crystal & symmetry & functional & result \\
\hline
orthorhombic Al₂NiY & Cmcm & PBE+D3 & unit cell volume (Z = 4) 276.0 Å³ \\
hexagonal AsCSc₂ & P6₃/mmc & HISS & unit cell volume (Z = 2) 129.0 Å³; volume per atom 16.13 Å³ \\
monoclinic C₈Hf₁₄MgN₈Sc & Pm & r²SCAN & unit cell volume 383.7 Å³; number of formula units Z 1 \\
NbO & P4/nmm & r²SCAN & unit cell volume (4 atoms) 46.53 Å³ \\